(101̄0) SrAu₆Ge surface (space group #166), 9.9 Å thick film
functional: r²SCAN
specific surface energy: 0.61 J/m2

(112̄0) hexagonal Ni₂In surface, ISPIN = 1
functional: r²SCAN
specific surface energy: 1.37 J/m2

(100) Pb₆TiO₈ surface (space group #14)
functional: r²SCAN
specific surface energy: 0.04 J/m2

(112̄0) BaMgZn₂Ga₂ surface (space group #164), 6.6 Å thick film
functional: r²SCAN
specific surface energy: 0.76 J/m2

tetragonal zircon BiVO4 (space group I41/amd), (100) surface, 3.7 Å film
functional: PET-OMat-S+D3(BJ) (machine-learned potential)
specific surface energy: 0.55 J/m2

(0001) Y₅Tl₃ surface (space group #193), a half layer of Y termination above Y₃Tl₃
functional: r²SCAN
specific surface energy: 1.02 J/m2

(100) Tl₂MgO₄ surface (space group #227)
functional: r²SCAN
remark: may be polar
specific surface energy: 1.13 J/m2

(331) MgRhSb surface (space group #216)
functional: r2SCAN+rVV10
specific surface energy: 1.24 J/m2